| formula | space group | method | magnetic moment [μB/formula unit] |
|---|---|---|---|
| NaPd2Te3 | R-3m | r²SCAN | 0.00 |
| VAs2 | C2/m | r²SCAN | 0.00 |
| Co4Ni16OsPt19 | I4 | r²SCAN | 31.35 |
| Na5BiO5 | C2/m | r²SCAN | 0.00 |